## VSeCl (C2/m)
r²SCAN+rVV10 results
conduction-band effective mass: 4.10 mₑ

## hexagonal AlGaS₂ (P6̄m2)
rev-vdW-DF2 results
conduction-band effective mass: 0.66 mₑ

## orthorhombic SnIn₂S₄ (Cmcm)
r2SCAN results
conduction-band effective mass: 0.31 mₑ

## orthorhombic Y₃Si₅ON₉ (Pbcm)
r2SCAN results
conduction-band effective mass: 1.10 mₑ

## orthorhombic U₃KO₉ (Cmmm)
r²SCAN+U results
conduction-band effective mass: 28.00 mₑ

## trigonal NpLiI₆ (P3̄1m)
r²SCAN+rVV10 results
conduction-band effective mass: 1.90 mₑ

## Nb2OF8 (P2/c)
r²SCAN+rVV10 results
conduction-band effective mass: 18.00 mₑ

## trigonal Al₅InAs₄Sb₂ (P3m1)
LAK results
remark: doubtful: the gap is so narrow that the bands may be inverted
conduction-band effective mass: 0.22 mₑ

## delafossite CuInO2 (R-3m), +2.25% shear strain between [0001] and [11-20]
vdW-DF-cx results
conduction-band effective mass: 0.49 mₑ

## hexagonal Eu₇H₁₂Cl₂ (P6̄)
r2SCAN results
conduction-band effective mass: 1.80 mₑ

## monoclinic TaAsO₄ (C2/m)
r²SCAN+rVV10 results
conduction-band effective mass: 2.50 mₑ

## C15H12N2OS (P-1)
r²SCAN+rVV10 results
conduction-band effective mass: 10.00 mₑ